| Formula | Symmetry | System | Theory | Result |
|---|---|---|---|---|
| Zr3Pt4 | R-3 | cobalt-for-platinum substitution (Co(Pt)) (site 1 of 3), 1 in 16 | DFT-PBEsol | DOS within ~0.4 eV of E_F 0.665 states/eV per atom |
| NbO | Pm-3m | Li substituting for Nb, 8.33% Li | DFT-r2SCAN | DOS within ~0.4 eV of E_F 0.325 states/eV per atom |
| RbMnP | P4/nmm | neutral hydrogen interstitial (H(i)), 24-atom cell | DFT-r2SCAN | DOS within ~0.4 eV of E_F 0.591 states/eV per atom; spin polarisation near the Fermi level -25.00 %; net spin magnetization integrated over the cell 16.18 μ_B; highest spin magnetic moment among all atomic sites 2.179 μ_B |
| ScZnIn | P63mc | neutral interstitial zinc (Zn(i)), 36-atom cell | DFT-PBEsol | DOS within ~0.4 eV of E_F 0.390 states/eV per atom |
| Zr6Bi2As | P31m | indium-for-bismuth substitution (In(Bi)), 1 in 6 | r²SCAN+D3(BJ)+SOC | DOS within ~0.4 eV of E_F 0.658 states/eV per atom |
| Cr3MnSe8 | R-3m | - | rev-vdW-DF2+SOC | DOS within ~0.4 eV of E_F 0.560 states/eV per atom; highest spin magnetic moment among all atomic sites 2.950 μ_B; maximum absolute m_orb over all atomic sites 0.033 μ_B |
| Ta3Nb4C3N4 | P3m1 | - | r²SCAN-L | DOS within ~0.4 eV of E_F 0.472 states/eV per atom |
| InSbSe4 | P2/m | sulfur-for-selenium substitution (S(Se)) (next to 2 In, 1 Sb and 1 Se), 1 in 16 | DFT (LDA) | DOS within ~0.4 eV of E_F 0.491 states/eV per atom |
| Au9InSn2 | P-6m2 | -1.5% biaxial strain in the (0001) plane | DFT-r2SCAN | DOS within ~0.4 eV of E_F 0.314 states/eV per atom; average of the two in-plane principal stresses (tension taken as positive) -0.842 GPa |
| Ta3W3Mo | R3m | Cr substituting for Mo, 1 in 4 | DFT-PBEsol | DOS within ~0.4 eV of E_F 0.593 states/eV per atom |
| ZrCoGe | Pnma | +2% uniaxial strain along [010], other dimensions held | HISS | DOS within ~0.4 eV of E_F 0.446 states/eV per atom |
| ω-tungsten diboride | - | - | DFT-r2SCAN | DOS within ~0.4 eV of E_F 0.259 states/eV per atom |
| NaCl-type mercury polonide | - | - | SCAN | DOS within ~0.4 eV of E_F 0.564 states/eV per atom |
| Pt3O8 | R-3 | - | r²SCAN+D3(BJ)-ATM | DOS within ~0.4 eV of E_F 0.590 states/eV per atom |
| MnPd5 | Amm2 | +0.75% uniaxial strain along [100] | DFT-r2SCAN | DOS within ~0.4 eV of E_F 1.195 states/eV per atom; total energy per atom referenced to zero strain 0.512 meV atom⁻¹; tension-positive uniaxial stress 1.225 GPa |
| Zr2Nb3Fe | R-3m | - | DFT-HSE06 | DOS within ~0.4 eV of E_F 0.663 states/eV per atom |